* ilmenite-type zinc metatitanate: r2SCAN mean phonon frequency (Zn) 167 cm-1, mean phonon frequency (Ti) 322 cm-1, mean phonon frequency (O) 439 cm-1
* monoclinic MgNiO7P2 (space group C2, no. 5): r2SCAN+U mean phonon frequency (Mg) 291 cm-1, mean phonon frequency (Ni) 203 cm-1, mean phonon frequency (P) 651 cm-1, mean phonon frequency (O) 531 cm-1
* orthorhombic B4Co2Ta (space group Immm, no. 71): r2SCAN mean phonon frequency (Ta) 184 cm-1, mean phonon frequency (Co) 243 cm-1, mean phonon frequency (B) 613 cm-1
* tetragonal La3Ni2O6 (La326) (space group I4/mmm, no. 139): r2SCAN+U mean phonon frequency (La) 139 cm-1, mean phonon frequency (Ni) 210 cm-1, mean phonon frequency (O) 354 cm-1
* trigonal Sb4SnTe7 (space group P-3m1, no. 164): r2SCAN+rVV10 mean phonon frequency (Sn) 80 cm-1, mean phonon frequency (Sb) 85 cm-1, mean phonon frequency (Te) 89 cm-1
* cubic Pd5Se8 (space group F-43m, no. 216): r2SCAN mean phonon frequency (Pd) 159 cm-1, mean phonon frequency (Se) 154 cm-1
* orthorhombic Al2LuNi (space group Cmcm, no. 63): r2SCAN mean phonon frequency (Lu) 101 cm-1, mean phonon frequency (Ni) 190 cm-1, mean phonon frequency (Al) 275 cm-1
* SrBi2Nb2O9 (space group Cmc21): r2SCAN mean phonon frequency (Sr) 144 cm-1, mean phonon frequency (Bi) 98 cm-1, mean phonon frequency (Nb) 254 cm-1, mean phonon frequency (O) 395 cm-1
* Y2ZnSe4 (space group Fd-3m): r2SCAN+rVV10 mean phonon frequency (Y) 146 cm-1, mean phonon frequency (Zn) 128 cm-1, mean phonon frequency (Se) 139 cm-1
* orthorhombic Cu5Si (pentacopper silicide) (space group Cmmm, no. 65): r2SCAN mean phonon frequency (Cu) 165 cm-1, mean phonon frequency (Si) 249 cm-1
* monoclinic AgO6PtTe (space group C2/c, no. 15): r2SCAN mean phonon frequency 370 cm-1, Debye temperature of the mean phonon frequency 710 K, widest phonon gap 135 cm-1, zero point energy 68.9 meV/atom, isochoric specific heat at 298 K 0.318 J/(g K)
* tetragonal CoGe2O7Sr2 (space group P-42_1m, no. 113): r2SCAN+U mean phonon frequency (Sr) 123 cm-1, mean phonon frequency (Co) 214 cm-1, mean phonon frequency (Ge) 295 cm-1, mean phonon frequency (O) 436 cm-1